Computed values

DFT-r2SCAN run on beta-berlinite (AlPO4) finished: magnetic moment = 0.00 μB per formula unit
DFT-r2SCAN run on barium bismuth vanadium oxide Ba12BiV7O32 (space group Cm) finished: magnetic moment = 0.00 μB per formula unit
vdW-DF-cx run on AuTl2Bi intermetallic (space group Cmcm) finished: magnetic moment = 0.00 μB per formula unit
r²SCAN+rVV10 run on HgCdTeSe (space group Cc) finished: magnetic moment = 0.00 μB per formula unit
DFT-r2SCAN run on chromium zirconium vanadium nitride CrZr2VN4 (space group Cm) finished: magnetic moment = 2.30 μB per formula unit
DFT-r2SCAN run on La2NH3 (space group R3m) finished: magnetic moment = 0.00 μB per formula unit
DFT-r2SCAN run on strontium iron ruthenium silicide Sr2Fe3RuSi4 (space group P4/nmm) finished: magnetic moment = 0.00 μB per formula unit
DFT-r2SCAN run on LaSbV2O8 (space group I-4m2) finished: magnetic moment = 0.00 μB per formula unit
r²SCAN+rVV10 run on Tl2AsF5 (space group Cm) finished: magnetic moment = 0.00 μB per formula unit
r²SCAN+rVV10 run on cesium calcium tin bromide Cs2CaSnBr6 (space group Fm-3m) finished: magnetic moment = 0.00 μB per formula unit
DFT-r2SCAN run on cesium copper carbide CsCuC2 (space group P4_2/mmc) finished: magnetic moment = 0.00 μB per formula unit
DFT-HSE06 run on lanthanum yttrium oxide La3YO6 (space group R-3) finished: magnetic moment = 0.00 μB per formula unit
r²SCAN+U+rVV10 run on rubidium chromium tin chloride Rb2CrSnCl6 (space group I4/m) finished: magnetic moment = 0.00 μB per formula unit
DFT-r2SCAN run on yttrium iron oxide Y3FeO6 (space group Cmc2_1) finished: magnetic moment = 5.0 μB per formula unit
DFT-r2SCAN run on Er3NiAl3Ge2 (space group P-62m) (remark: 4f moments left out) finished: magnetic moment = 0.00 μB per formula unit
DFT-PBEsol run on PbVS3 (space group Cmc21) (remark: another spin order may be lower) finished: magnetic moment = 0.96 μB per formula unit
DFT-r2SCAN run on cobalt rhodium oxide CoRhO2 (space group R-3m) finished: magnetic moment = 0.00 μB per formula unit
r²SCAN+rVV10 run on ZnAlAsS (space group R3m) finished: magnetic moment = 0.00 μB per formula unit
DFT-PBEsol run on Sc6FeCo (space group Amm2) finished: magnetic moment = 0.00 μB per formula unit
r²SCAN+rVV10 run on CaMo6Se8 (space group R-3) finished: magnetic moment = 0.00 μB per formula unit
DFT-HSE06 run on MnRuBi4 intermetallic (space group P2/m) (remark: not the ground state) finished: magnetic moment = 2.9 μB per formula unit
r²SCAN+U run on V2SiO6 (space group P4_2/mnm) finished: magnetic moment = 0.00 μB per formula unit
DFT-r2SCAN run on sodium niobium oxide NaNb3O8 (space group C2/c) finished: magnetic moment = 0.00 μB per formula unit
r²SCAN+rVV10 run on chromium chloride CrCl2 (space group Pnnm) finished: magnetic moment = 0.00 μB per formula unit
DFT-r2SCAN run on lanthanum cerium germanide LaCeGe4 (space group I-4m2) finished: magnetic moment = 0.00 μB per formula unit
DFT-r2SCAN run on Cu2AlFeS4 (space group I-4) (remark: another spin order may be lower) finished: magnetic moment = 4.99 μB per formula unit
DFT-PBE run on sodium copper zinc telluride NaCuZnTe2 (space group P3m1) finished: magnetic moment = 0.00 μB per formula unit
r²SCANh run on AgCu2TaS4 (space group P-42m) finished: magnetic moment = 0.00 μB per formula unit
HISS run on MoSi5Sn6 (space group P3m1) (remark: another spin order may be lower) finished: magnetic moment = 2.05 μB per formula unit
DFT-HSE06 run on cesium iridium bromide Cs2IrBr5 (space group P4/mmm) finished: magnetic moment = 0.00 μB per formula unit
DFT-PBE run on HfIrAu (space group F-43m) finished: magnetic moment = 0.00 μB per formula unit
DFT-r2SCAN run on vanadium nickel antimonide VNi15Sb4 (space group P4/mmm) finished: magnetic moment = 1.64 μB per formula unit